Calculated properties

Crystal & Symmetry & Case & Theory & Remark & no-phonon line energy for electron trapping by the defect in charge state -1 [eV] & Reorganisation energy λ for electron capture by a centre of charge -1 [eV] & Average vibrational quantum for electron capture by a centre of charge -1 [meV] & HR factor S, lower limit (e⁻ capture, charge state -1) & Classical barrier for electron capture by multiphonon emission at a center of charge -1 [eV] & Peak emission energy E_em for electron capture at charge -1 (if radiative) [eV] \\
\hline
SrMgB2O5 & P2_1/c, monoclinic & O_i & r²SCAN with HSE06 band edges & further charges may be stable & 3.93 & 2.12 & 75 & 28.2 & 0.39 & 1.81 \\